KCu4As2 (space group R-3m), (01-12) surface, ending in half a plane of K over Cu; DFT-r2SCAN; surface energy 0.77 J/m²
La4Y5Sc2 (space group C2/m); DFT-r2SCAN; mean Bader charge (La) 0.11 e; mean Bader charge (Y) 0.27 e; mean Bader charge (Sc) -0.89 e
film of CuOs on a-Al2O3; DFT-r2SCAN (remark: a learned potential made the glass; this method failed a lab check: effective work function on HfO₂); effective work function 4.23 eV
Cu6SnWSe8 (space group F-43m), Gd on Cu's site; r2SCAN with HSE06 band edges (remark: further charges may be stable); unpaired electrons outside 4f shells (charge +2) 0.00; unpaired electrons outside 4f shells (charge +1) 1
Cmcm YBO3(100) on I-42m Ag2ZnSnS4(103); r2SCAN+rVV10 with HSE06 band edges; valence offset (film less substrate) -2.34 eV; conduction offset (film less substrate) 3.45 eV
TiPt2 (space group Immm), (110) surface; DFT-r2SCAN; work function 4.72 eV
Li2AgOsCl8 (space group P-1); r2SCAN+rVV10; field gradient Vzz (Li) -0.064 ×10²¹ V/m²; field gradient's asymmetry (Li) 0.95; quadrupole coupling size (Li) 0.062 MHz; highest NQR line (Li) 0.035 MHz; field gradient's asymmetry (Ag) 0.50
K3TmSi2O7 (space group P63/mcm); DFT-r2SCAN (remark: 4f levels left out); energy above hull 0.0 meV/atom; density 3.84 g/cm³
beta-LiRhO2; DFT-r2SCAN; mean Bader charge (Li) 0.92 e; mean Bader charge (Rh) 1.30 e; mean Bader charge (O) -1.11 e
monoclinic V6C5 (space group C2/m); DFT-r2SCAN; permittivity at 633 nm (ε1) -1.0; permittivity at 633 nm (ε2) 22
V3Co20B6 (space group Fm-3m), (110) surface, top layer Co, then 4 Co; DFT-r2SCAN; work function 4.62 eV
CuNbO3 (space group P21/c); DFT-r2SCAN; hydrostatic bulk modulus 181 GPa
InAlSb2 (space group P-4m2); strained cells' stresses (r2SCAN); longitudinal modulus, as AMSET was given it 85 GPa
PbWO4I (space group C2/m); r2SCAN+rVV10; formation energy -1.68 eV per atom
Y2Pt (space group Pnma); DFT-r2SCAN; volume 25.2 Å³ per atom
BeCdHgTe3 (space group Cm); HISS+SOC; calculated smallest direct gap 1.571 eV
Ba4PbCl10 (space group R-3m); r2SCAN+rVV10; mean on site force constant (Ba) 73 N/m; mean on site force constant (Pb) 43 N/m; mean on site force constant (Cl) 46 N/m
TiW3 (space group Fm-3m), manganese dissolved at low concentration; DFT-r2SCAN (remark: it replaces W; with a chemical potential of -0.11 eV for the replaced atom); heat of solution from its element 0.10 eV
K3ScCl6 (space group P21/c); r2SCAN+rVV10; volume 27.3 Å³ per atom
CeV2 (space group P6/mmm); DFT-PBEsol (remark: without LO-TO splitting); highest zone-center phonon 201 cm⁻¹
AgNi3O2F6 (space group P-3m1); r2SCAN+U; wavelength (dip in reflectance) 420 nm; reflectance (dip in reflectance) 2 %
BaAu2GaSn (space group P4/nmm); DFT-r2SCAN; mean Bader charge (Ba) 1.33 e; mean Bader charge (Au) -0.96 e; mean Bader charge (Ga) 0.40 e; mean Bader charge (Sn) 0.19 e
2H-tungsten diselenide, Ru substitutional on W; DFT-HSE06; transition level above valence band (+1/0) 0.48 eV; transition level below conduction band (+1/0) 1.04 eV; transition level above valence band (0/-1) 1.38 eV; transition level below conduction band (0/-1) 0.14 eV
C2221 BaNb2O6(010) on Pnma K2SO4(010); r2SCAN+rVV10; work of separation 0.85 J/m²; shortest distance across 2.44 Å; interface dipole 0.58 eV
BaNi12P6 (space group R-3m); DFT-r2SCAN; mean interband ε2 from 800 to 2500 nm 37
rhombohedral ZnSnO3(11-20)/tetragonal ZnF2(100) junction; r2SCAN+rVV10; work of separation 2.26 J/m²; shortest distance across 1.90 Å; interface dipole -0.62 eV
Te40.7Ge36Se18.3Sb5 glass; DFT-HSE06 (remark: a learned potential made the glass); calculated gap without tail states 1.434 eV
Ca2I3Cl (space group C2/m); r2SCAN+rVV10; energy above hull 24 meV/atom; cohesive energy 3.75 eV/atom; density 3.60 g/cm³; formation energy with spin-orbit coupling -2.050 eV/atom
Li4RuH6 (space group R-3c); DFT-r2SCAN (remark: without LO-TO splitting); highest zone-center phonon 1846 cm⁻¹
YPdGa2 (space group Cmcm); DFT-r2SCAN; density 7.58 g/cm³; energy above competing phases -22 meV/atom; cohesive energy 4.33 eV/atom; states at Fermi level 0.38 per eV per atom
Ag3Ni3PdO8 (space group C2/m); r2SCAN+U; site moments (Pd) -0.03 μB
Ru2FeAl (space group Fm-3m); DFT-r2SCAN; bulk modulus 232 GPa